Computed values

PBEsol predicts that InGaN$_{2}$ (indium gallium nitride) (P3m1, trigonal) has a conventional cell volume of 53.57 Å³, a number of formula units Z of 1 and a volume per atom of 13.39 Å³.